First-principles data

Q: What does r2SCAN give for tetragonal intermetallic SrIrIn5 (P4/mmm)?
A: The net magnetic moment per formula unit is 0.00 μB.

Q: What does BLYP give for MnNb2O6 (Pbcn) (remark: in its own antiferromagnetic order)?
A: The magnetic moment is 0.00 μB per formula unit.

Task: estimate the r2SCAN result for CeAg3F8 (R-3m).
Answer: total spin moment 1.00 μB per formula unit

Q: What does r2SCAN give for orthorhombic intermetallic MnFe4Hg (Cmcm)?
A: The magnetic moment is 10.39 μB per formula unit.

Q: What does r2SCAN give for K10LaSi3O12(NO3) (R3)?
A: The total spin moment per formula unit is 0.00 μB.

Task: estimate the r2SCAN result for tetragonal hafnium cobalt germanide Hf4CoGe (I422).
Answer: net magnetic moment 0.00 μB/formula unit

Q: What does PBEsol+SOC give for cubic intermetallic PuIn3 (Pm-3m) (remark: not the ground state)?
A: The magnetic moment is 5.02 μB per formula unit.

Task: estimate the r2SCAN result for Ca3ZnSi2 (Pnma).
Answer: magnetic moment per formula unit 0.00 μB

Task: estimate the r2SCAN result for tetragonal zirconium boride Zr2B (I4/mcm).
Answer: magnetic moment 0.00 μB per formula unit

Task: estimate the r2SCAN result for SrLaCu4 (P6/mmm).
Answer: net magnetic moment 0.00 μB/formula unit

Q: What does PBE+U give for monoclinic lithium chromium niobium oxide Li2Cr3NbO8 (Cc)?
A: The net magnetic moment is 0.00 μB per formula unit.

Task: estimate the PBEsol result for orthorhombic intermetallic ScZr2NbCo2 (Fmm2).
Answer: total magnetic moment 0.00 μB/formula unit

Q: What does r2SCAN+U+rVV10 give for cubic thallium nickel bromide Tl2NiBr6 (Fm-3m)?
A: The magnetic moment is 0.06 μB per formula unit.

Task: estimate the r2SCAN result for orthorhombic Cd4Te3Se (Pmn2_1).
Answer: total magnetic moment per formula unit 0.00 μB

Task: estimate the r2SCAN result for Sm2Ta3O8S2 (Pbam) (remark: 4f moments left out).
Answer: total magnetic moment 0.00 μB per formula unit

Q: What does r2SCAN+SOC give for cubic triiron silicide (Fe3Si) (Fm-3m)?
A: The total spin moment is 6.63 μB/formula unit.

Q: What does r2SCAN+rVV10 give for monoclinic sodium cobalt aluminum oxide Na2CoAlO4 (P2/m)?
A: The total spin moment is 0.00 μB/formula unit.

Q: What does r2SCAN give for Th2Co2In (P4/mbm)?
A: The total spin moment per formula unit is 0.00 μB.

Task: estimate the r2SCAN result for trigonal Mn9SiGe2 (P-3m1) (remark: another spin order may be lower).
Answer: magnetic moment 27.71 μB per formula unit

Q: What does r2SCAN+rVV10 give for monoclinic Ag2MgSiSe4 (Pc)?
A: The net moment is 0.00 μB per formula unit.

Q: What does PBEsol+SOC give for tetragonal intermetallic CrRePt6 (P4/mmm) (remark: another spin order may be lower)?
A: The total spin moment is 4.08 μB per formula unit.

Q: What does r2SCAN give for rhombohedral CsGeF3 (R3m)?
A: The magnetic moment is 0.00 μB per formula unit.

Task: estimate the rSCAN result for orthorhombic intermetallic CoNi2Cu (Cmmm) (remark: another spin order may be lower).
Answer: total magnetic moment 2.96 μB/formula unit

Q: What does HSE06 give for tetragonal intermetallic CaLaPrZn (I4/mmm) (remark: another spin order may be lower)?
A: The net magnetic moment is 2.27 μB per formula unit.

Q: What does PBE+U give for monoclinic lithium cobalt niobium oxide Li3Co4NbO8 (C2/m)?
A: The magnetic moment per formula unit is 0.00 μB.

Task: estimate the PBEsol result for Fe14AlSi (Cmmm) (remark: another spin order may be lower).
Answer: magnetic moment per formula unit 26.48 μB

Task: estimate the r2SCAN result for orthorhombic Lu4BiO4Br (Imma).
Answer: magnetic moment 0.00 μB/formula unit

Q: What does rev-vdW-DF2 give for SrSeO3 (P21/m)?
A: The net magnetic moment is 0.00 μB/formula unit.

Q: What does AM05 give for MnN (Fm-3m) (remark: other calculations of this phase find no net moment)?
A: The magnetic moment is 2.66 μB/formula unit.

Q: What does r2SCAN give for monoclinic Y2CdO2Cl4 (P2_1/m)?
A: The magnetic moment per formula unit is 0.00 μB.

Q: What does r2SCAN+rVV10 give for tetragonal molybdenum selenide MoSe (I4/mmm)?
A: The net magnetic moment per formula unit is 0.00 μB.

Q: What does PBEsol give for monoclinic strontium chromium molybdenum oxide SrCrMoO6 (Cm) (remark: another spin order may be lower)?
A: The net moment is 2.00 μB per formula unit.